First-principles data

[r²SCAN with HSE06 band edges] BaCuSF in P4/nmm, O on F's site, in the growth that favours it most: defect formation energy at the valence band maximum (q = 0) = 1.63 eV, defect formation energy at the valence band maximum (q = -1) = 1.75 eV
[r2SCAN meta-GGA] Y₃Mg₂Pd₃In in Amm2, orthorhombic: spectral width of the indefinite-permittivity range = 0.00 eV, ⟨ε_2^inter⟩ (800–2500 nm) = 39
[Stillinger-Weber (force field)] CdHg₂Zn₂Te₅ in R3m, rhombohedral: Hill shear modulus = 18.01 GPa, E_VRH = 47.95 GPa, elastic stiffness constant C11 = 77.23 GPa, elastic stiffness constant C12 = 37.18 GPa, elastic stiffness constant C13 = 31.82 GPa, elastic stiffness constant C33 = 71.02 GPa
[r²SCAN+rVV10] Pb₅ZnS₅Te in P1, triclinic, neutral Pb vacancy (VPb) (next to 3 S), 24-atom cell, from the pure elements: defect formation enthalpy ΔH_f = 2.58 eV
[r2SCAN meta-GGA] MgZr₃Co₈ in R3m, rhombohedral (remark: metallic, and in good metals electrons carry most of the heat): K/μ = 3.82, longitudinal sound velocity = 5.11 km s⁻¹, S-wave velocity V_S = 2.25 km s⁻¹, average speed of sound = 2.54 km s⁻¹, Debye temperature = 317 K, amorphous limit of the lattice thermal conductivity = 0.94 W/(m K)
[r²SCAN+rVV10] K₂CeEr₂S₆ in C2/m, monoclinic (remark: 4f levels left out): formation energy relative to the convex hull = 40 meV atom⁻¹, ρ_calc = 4.09 g/cm3
[r2SCAN meta-GGA] HfGeAs in P4/nmm, tetragonal: G = 72 GPa, elastic modulus (E) = 181 GPa
[r2SCAN meta-GGA] MnGeO in Imm2, at 300 K: median MFP of heat-carrying phonons = 5.7 nm, median group velocity of heat-carrying phonons = 2.4 km s⁻¹, median lifetime of the phonons responsible for heat conduction = 2.4 ps
[r2SCAN meta-GGA] Ta5AlP2 in I4/mcm: absorptive part of the interband relative permittivity at 3 eV = 15, absorptive part of the interband relative permittivity at 5 eV = 12
[r²SCAN+rVV10] CrSbO₂F₆ in P1̄, triclinic, 121Sb Mössbauer resonance: Sb isomer shift relative to InSb = 9.17 mm/s, Sb quadrupole interaction eQV_zz = -2.76 mm/s, EFG tensor eigenvalue V_zz for Sb = 6.31 ×10²¹ V/m², Sb quadrupolar asymmetry parameter η_Q = 0.94
[r²SCAN+SOC] La₂Zr₂O₅S₂ in I4/mmm, tetragonal, negative charge carriers (e⁻): thermoelectric power (TEP) at 900 K with doping of 1e+18 per cubic centimetre = -604 μV K⁻¹, thermoelectric power (TEP) at 900 K with doping of 1e+19 per cubic centimetre = -406 μV K⁻¹, thermoelectric power (TEP) at 900 K with doping of 1e+20 per cubic centimetre = -215 μV K⁻¹, thermoelectric power (TEP) at 900 K with doping of 1e+21 per cubic centimetre = -89 μV K⁻¹
[r2SCAN meta-GGA] CoNiP in Pnma, orthorhombic: absorption cross section per unit volume of a small sphere in water from 400 to 700 nm = 15 μm²/μm³, absorption cross section per unit volume of a small sphere in water from 700 to 1350 nm = 4.1 μm²/μm³
[r2SCAN meta-GGA] CsC₂AsH₆Se₂ in C2/c, monoclinic: formation energy relative to the convex hull = 70 meV atom⁻¹, E_coh = 3.50 eV atom⁻¹, ρ_calc = 2.96 g/cm3
[HSE06 hybrid DFT] RbCd3Cl7 in C2/m: calculated band gap = 3.99 eV
[r²SCAN+rVV10] amorphous In50Ga31W19 oxide (remark: a learned potential made the glass): high-frequency dielectric constant = 4.10, static permittivity ε_s = 15.0
[r2SCAN meta-GGA] Au5InGe in P4/mmm: avg. Bader charge (Au) = -0.30 e, avg. Bader charge (In) = 0.93 e, avg. Bader charge (Ge) = 0.58 e
[r2SCAN meta-GGA] BaAu2Sn in R-3m: unit-cell parameter a = 4.785 Å, unit-cell edge length c = 16.91 Å
[r2SCAN meta-GGA] NaYSiS₄ in P2₁/m, monoclinic: formation energy relative to the convex hull = 11 meV atom⁻¹, E_coh = 4.65 eV atom⁻¹, ρ_calc = 2.82 g/cm3
[r2SCAN meta-GGA] CoSi₂(001)/Si₀.₅Ge₀.₅(001) interface with interstitial F, 1.62×10¹⁴ per cm² (remark: another sort of site lies lower; the contact is strongly strained; a lone dopant may differ; an idealized interface; this method failed its lab check): segregation energy from bulk Si₀.₅Ge₀.₅ = -1.33 eV, segregation energy from bulk CoSi₂ = -2.40 eV, energy change on moving the impurity from the interior of Si₀.₅Ge₀.₅ to the interior of CoSi₂ = 1.07 eV
[LC-ωPBE] Ca₂AgO₆I in R3, rhombohedral (remark: doubtful): calculated max. energy gap near E_F = 8.363 eV
[r2SCAN meta-GGA] Rh₂ZnAl in P4/mmm, tetragonal: unit-cell parameter a = 2.973 Å, unit-cell edge length c = 5.978 Å, ρ_calc = 9.371 g/cm3, average nearest-neighbor distance = 2.570 Å
[r²SCAN+U] LiCeO₂ in P2₁/c, monoclinic: VB effective density of states at 300 K = 3.2e+21 per cm³, energy separation to the next valence band of the same spin = 0.00 eV, E_VBM − E_VBM(opposite spin) = 2.73 eV
[r2SCAN meta-GGA] NiSb₂O₆ in P4₂/mnm, tetragonal, antimony 3d core state, reference: antimony, in space group 166: core-electron binding energy (CEBE) measured from the VB top = 529.35 eV, core-level shift = 1.15 eV, initial-state component of the XPS chemical shift = -0.45 eV, core-hole screening contribution to the binding energy shift = 1.60 eV
[HSE06 hybrid DFT] Ca3Bi2 in P-3m1: calculated direct band gap = 1.01 eV, calculated band gap with SOC = 0.75 eV, calculated min. direct gap (incl. SOC) = 0.75 eV